Task: estimate the r2SCAN+U result for Sr7CaMnTi7O24 in R3m.
Answer: electron mass (in the ab plane) 1.7 m_e and electron mass (along c) 1.6 m_e

Q: What does r2SCAN+rVV10 with dielectric-dependent hybrid r2SCAN band edges give for MgSiAs₂(001) on top of ZnSnP₂(100), lattice match 3 (remark: not checked against measurements)?
A: The valence offset (film less substrate) is -0.06 eV and the conduction offset (film less substrate) is 0.13 eV.

Task: estimate the r2SCAN result for AgGa14Al in P4/mmm.
Answer: reflectance (450 nm) 92 %, reflectance (550 nm) 92 %, reflectance (633 nm) 92 % and reflectance (650 nm) 92 %

Q: What does r2SCAN give for LaAuSn2 in P21/m?
A: The formation energy is -0.7 eV/atom.

Task: estimate the MACE-MPA-0 (machine-learned potential) result for Sc3TiIr4 in P4/mmm (remark: doubtful: it relaxed to a cell whose proportions differ from the given one's by over 8%).
Answer: bulk modulus 168 GPa

Q: What does r2SCAN give for CuRhF₆ in No. 148?
A: The vibrational free energy (50 K) is 57 meV/atom, the vibrational free energy (100 K) is 56 meV/atom, the vibrational free energy (200 K) is 46 meV/atom, the vibrational free energy (298 K) is 28 meV/atom, the vibrational free energy (600 K) is -65 meV/atom and the vibrational free energy (1000 K) is -245 meV/atom.

Task: estimate the r2SCAN result for SrCa₂O₃ in No. 164.
Answer: mean electron effective mass 0.56 m_e

Task: estimate the vdW-DF-C09 result for MoSe₂ in No. 164.
Answer: formation energy -0.5 eV/atom
In the lab, MoSe2 (P63/mmc) shows a formation enthalpy of -234.4 kJ/mol (298 K, fluorine combustion calorimetry).

Q: What does r2SCAN give for a (0001) slab of Ti₆Al₂O in No. 164 (4.6 Å film)?
A: The work function is 4.6 eV.

Task: estimate the r2SCAN+rVV10 result for Ba₃SrI₈ in No. 139.
Answer: volume 46 Å³/atom

Task: estimate the r2SCAN result for InCmS3 in Pmc21.
Answer: net moment 0.00 μB per formula unit

Q: What does r2SCAN with HSE06 band edges give for P on Si's site in SrGa2Si2O8 in P21/c (site 4e at 0.45 0.7 0.06, in the growth that favours it most) (remark: further charges may be stable)?
A: The formation energy with Fermi level in mid gap is -0.45 eV.

Q: What does HSE06+SOC give for Ba₅Cd₂Sb₄O₂ in No. 12?
A: The undoped Seebeck coefficient (third, 300 K) is -487 μV/K, the undoped Seebeck coefficient (third, 600 K) is 234 μV/K and the undoped Seebeck coefficient (third, 900 K) is 188 μV/K.

Q: What does r2SCAN with HSE06 band edges give for a H interstitial defect in BaY₄Si₅O₁₇ in No. 11 (in the growth that favours it most)?
A: The formation energy with Fermi level at valence band top (charge +1) is -2.09 eV, the formation energy with Fermi level at valence band top (charge 0) is 3.15 eV and the formation energy with Fermi level at valence band top (charge -1) is 6.54 eV.

Task: estimate the r2SCAN result for Sc4RuGa3 in P4/mmm.
Answer: absorption of a small sphere in water (400 to 700 nm) 12 μm²/μm³ and absorption of a small sphere in water (700 to 1350 nm) 3.1 μm²/μm³

Q: What does DD-RSH-CAM give for N on the Ga site in GaAl₃N₄ in No. 31?
A: The transition level above valence band (+2/+1) is 1.61 eV, the transition level below conduction band (+2/+1) is 4.13 eV, the transition level above valence band (+1/0) is 2.76 eV, the transition level below conduction band (+1/0) is 2.97 eV, the transition level above valence band (0/-1) is 2.96 eV and the transition level below conduction band (0/-1) is 2.77 eV.

Q: What does r2SCAN give for Ca3Pd4Ge2 in C2/m?
A: The interband ε2 (0.5 eV) is 61, the interband ε2 (0.75 eV) is 25, the interband ε2 (1 eV) is 25, the interband ε2 (1.25 eV) is 24, the interband ε2 (1.5 eV) is 21 and the interband ε2 (2 eV) is 8.8.

Task: estimate the HSE06 result for the S vacancy in Bi₃SbS₆ in No. 11 (site 2e at 0.75 0.25 0.2) (remark: further charges may be stable).
Answer: transition level above valence band (+2/0) 1.15 eV and transition level below conduction band (+2/0) 0.38 eV

Task: estimate the r2SCAN+rVV10 result for BaPd(010) deposited on CuPN₂(101).
Answer: shortest distance across 2.43 Å and interface dipole -2.82 eV

Q: What does B3LYP give for Zn₂SnGeN₄ in No. 82?
A: The bulk modulus is 154 GPa.

Q: What does r2SCAN with HSE06 band edges give for F replacing O in Ba₃Te₂O₉ in No. 194 (site 12k at 0.16 0.33 0.09)?
A: The transition level above valence band (+1/-1) is 2.81 eV and the transition level below conduction band (+1/-1) is 1.68 eV.

Q: What does r2SCAN give for Sr₂LaAg₂ in No. 127?
A: The states at the Fermi level per eV per atom of its element (Sr 4d) is 0.57, the states at the Fermi level per eV per atom of its element (La 5d) is 1.83, the states at the Fermi level per eV per atom of its element (La 4f) is 0.16 and the states at the Fermi level per eV per atom of its element (Ag 4d) is 0.028.

Task: estimate the r2SCAN result for a (100) slab of CaBe2Ge2-type SrPd₂Sb₂.
Answer: surface energy 0.7 J/m2

Task: estimate the r2SCAN+rVV10 result for Pd₃PtIn₂Te₆ in No. 164.
Answer: formation energy -0.4 eV/atom

Q: What does r2SCAN give for TiNb4 in Fmmm?
A: The net magnetic moment is 0.0 μB/atom.

Q: What does r2SCAN+rVV10 give for Ta₅N₆(0001) deposited on Cu(111), lattice match 3?
A: The work of separation is 2.64 J/m², the shortest distance across is 2.52 Å and the contact potential is -0.977 eV.

Task: estimate the rVV10 result for B2 CoAl in Pm-3m.
Answer: bulk modulus 181 GPa
In experiments on it, the bulk modulus is 162 GPa (CsCl type).

Q: What does r2SCAN+SOC give for Fe5Co2 in C2/m?
A: The orbital moments (spins along [0.30 0 1], Co) is 0.071 μB and the orbital moments (spins along [−0.06 0 1], Co) is 0.067 μB.

Q: What does r2SCAN+rVV10 with HSE06 band edges give for F replacing Te in MgCd₄Te₅ in No. 119 (site 4f at 0 0.5 0.05, in the growth that favours it most)?
A: The formation energy with Fermi level in mid gap is 1.56 eV.

Task: estimate the r2SCAN result for Zr2MoMn2Fe in Cmcm.
Answer: largest atomic moment 3.07 μB, magnetisation 0.00 T, size of the spin polarisation at Fermi level 0.00 % and lead of parallel spins over the best other order -58 meV per magnetic atom

Task: estimate the r2SCAN shifted to the HSE06 gap result for La₂YbS₄ in No. 122.
Answer: refractive index at 589 nm (across c) 3.31 and refractive index at 589 nm (along c) 3.65

Q: What does r2SCAN give for La2GeSi3 in Imm2?
A: The absorption of a small sphere in water (400 to 700 nm) is 17 μm²/μm³ and the absorption of a small sphere in water (700 to 1350 nm) is 5.5 μm²/μm³.